Task: estimate the WC result for ZrCu2Zn in Fm-3m.
Answer: density of states N(E) averaged over approximately E_F ± 0.2 eV 0.316 states/eV per atom, average band velocity magnitude at E_F 5.646 10⁵ m/s, elastic tensor component C11 197.9 GPa and elastic tensor component C12 129.4 GPa

Q: What does r2SCAN+rVV10 give for the MoC(10−11) (tungsten carbide structure)/Bi(0001) interface?
A: The separation work is 1.18 J/m2, the adhesion work (no more than twice the surface energy of the metal) is 0.62 J/m2, the wetting angle is 0 deg and the interfacial spacing d is 2.56 Å.

Task: estimate the r2SCAN result for CTa in P63/mmc.
Answer: ρ 14.11 g/cm³, ΔE vs. competing phases 50 meV atom⁻¹, cohesive energy of the solid 8.42 eV atom⁻¹ and D(E_F) 0.20 per eV per atom
Measurements on CTa (B1, Fm-3m) find a cohesive energy of 1635 kJ/mol. Measurements on CTa (cubic, Fm-3m) find a density of 14.5 g/cm³ (293 K).

Q: What does r2SCAN+U give for Mn3VO8 in Cmc21?
A: The energy above hull (E_hull) is 75 meV atom⁻¹ and the ρ is 4.65 g/cm³.